* C8H18N2O4 (C2/m): vdW-DF cell volume 554.7 Å³, number of atoms in the cell 64
* Nb3Ir (Pm-3n): r2SCAN cell volume 136.5 Å³, number of atoms in the cell 8
* TaSi3C4 (R3m): MACE-MPA-0 (machine-learned potential) cell volume (hexagonal axes) 275.9 Å³, number of formula units Z 3, volume per atom 11.50 Å³
* CoNiGeSi (Pmc21): PBE cell volume (Z = 2) 101.9 Å³
* Cs5HBr3F (Cm): r2SCAN cell volume (20 atoms) 819.2 Å³
* Ge: PBEsol cell volume 182.9 Å³, number of atoms in the cell 8
* L10 PdPt: WC cell volume 29.66 Å³, number of formula units Z 1
* Y2S3 (Pnma): r2SCAN cell volume 433.0 Å³, number of formula units Z 4, volume per atom 21.65 Å³
* LuTmIn2 (Fm-3m): MACE-MPA-0 (machine-learned potential) cell volume (Z = 4) 411.6 Å³
* Pt3Ni2CuAl6 (Cmmm): r2SCAN cell volume 320.8 Å³, number of formula units Z 2
* CaBaTi2O6 (Amm2): WC cell volume (20 atoms) 247.6 Å³
* Mg7NiO8 (P4/nmm): r²SCAN+U cell volume (Z = 2) 297.0 Å³
* La2AgAuIn2Ga4 (C2): OFR2 cell volume (Z = 2) 432.3 Å³
* RbCoO2 (Pna2_1): r2SCAN cell volume 261.6 Å³, number of atoms in the cell 16
* GeSi2O6 (C222): PET-MAD-S 1.6 (machine-learned potential) cell volume (18 atoms) 261.4 Å³
* rhombohedral perovskite LaGaO3: r²SCAN+D4 cell volume (hexagonal axes) 351.0 Å³, number of formula units Z 6